crystal, space group, functional, remark, result
AuPdMn2Sb2, "P-4m2, no. 115", mBEEF, -, volume of the unit cell (Z = 1) 122.4 Å³
MgSe2, "C2/m, no. 12", DFT (LDA), -, volume of the unit cell 142.8 Å³; number of atoms in the cell 6
TaHfBiS6, "R3, no. 146", DFT-r2SCAN, -, volume of the unit cell (hexagonal axes) 658.3 Å³; number of atoms in the cell 27
Bi11Sr8PO38, "P2, no. 3", r2SCANh, -, volume of the unit cell 879.3 Å³; number of atoms in the cell 58
IrAl3, Cmcm, vdW-DF-cx, -, volume of the unit cell 243.4 Å³; number of formula units Z 4
Sc5FrSe8, "C2/m, no. 12", r2SCAN+rVV10, -, volume of the unit cell (Z = 2) 723.8 Å³
Bi6S2Se2Te5, "C2/m, no. 12", rVV10, -, volume of the unit cell (30 atoms) 997.4 Å³
Hf2CN, "C2/m, no. 12", DFT-PBE, -, volume of the unit cell 292.3 Å³; number of formula units Z 6
Al4Se3S, "R3m, no. 160", PBE+D3(BJ), -, volume of the unit cell (hexagonal axes) 568.9 Å³; number of formula units Z 3
In3Ir, "P42/mnm, no. 136", SevenNet-0 (machine-learned potential), -, volume of the unit cell (Z = 4) 370.0 Å³; volume per atom 23.13 Å³
CsCl-type RhIn, Pm-3m, DFT-PBEsol, -, volume of the unit cell 32.32 Å³; number of formula units Z 1
CoNi3, P4/nmm, EAM (force field), -, volume of the unit cell 87.70 Å³; number of atoms in the cell 8
Sn3Zr2S10, "P-3m1, no. 164", r2SCAN+D3(BJ), -, volume of the unit cell (15 atoms) 342.9 Å³
NiYTm2, "Pnma, no. 62", DFT-PBE, -, volume of the unit cell (Z = 4) 401.8 Å³
CaZrSi, P4/nmm, DFT-r2SCAN, -, volume of the unit cell 147.1 Å³; number of formula units Z 2
GeSb4Te4, "P-3m1, no. 164", DFT (LDA), -, volume of the unit cell 267.2 Å³; number of formula units Z 1; volume per atom 29.69 Å³
Au2InSn, Pmmn, DFT-r2SCAN, -, volume of the unit cell (8 atoms) 180.0 Å³
W2RhAl5, P4/mmm, optB86b-vdW, -, volume of the unit cell (Z = 1) 119.4 Å³
AuPdHf4, "P4/mmm, no. 123", DFT-r2SCAN, -, volume of the unit cell (Z = 1) 118.7 Å³
WNiPb2O6, "Fm-3m, no. 225", DFT-PBEsol, -, volume of the unit cell 492.1 Å³; number of formula units Z 4; volume per atom 12.30 Å³
Pb2CuHgO4, P4/mmm, DFT-PBE, -, volume of the unit cell 138.0 Å³; number of atoms in the cell 8
VHfTaC3, Imm2, HSEsol, -, volume of the unit cell (Z = 2) 126.8 Å³; volume per atom 10.57 Å³
Na4Ni2AlGaF14, C2/m, DFT-PBEsol, not the ground state, volume of the unit cell 528.9 Å³; number of formula units Z 2; volume per atom 12.02 Å³
Pt3TeS2Se3, "Cm, no. 8", r2SCAN+rVV10, -, volume of the unit cell 382.8 Å³; number of formula units Z 2
ScCdCsTe3, "Cmcm, no. 63", r2SCAN+rVV10, -, volume of the unit cell (24 atoms) 839.3 Å³
GaAgGeSe4, "I-4, no. 82", WC, -, volume of the unit cell 352.4 Å³; number of formula units Z 2; volume per atom 25.17 Å³
pyrite-type NiS2, -, DFT-PBE, -, volume of the unit cell (Z = 4) 177.4 Å³; volume per atom 14.78 Å³
Sn3Sb2Se3, Pm-3m, r2SCAN+rVV10, -, volume of the unit cell 215.8 Å³; number of formula units Z 1
Pt4Pd2La2P, "I4/mmm, no. 139", DFT-r2SCAN, -, volume of the unit cell (Z = 2) 339.3 Å³; volume per atom 18.85 Å³
Sn2SbTe3Se, "C2, no. 5", DFT-PBEsol, -, volume of the unit cell 890.4 Å³; number of atoms in the cell 28
C2HgN2S2, "C2/m, no. 12", PET-OMAD-S+D3(BJ) (machine-learned potential), -, volume of the unit cell 254.5 Å³; number of atoms in the cell 14
Bi2LiK2Rb3, "R-3m, no. 166", PET-OMat-S+D3(BJ) (machine-learned potential), -, volume of the unit cell (hexagonal axes) 964.9 Å³; number of formula units Z 3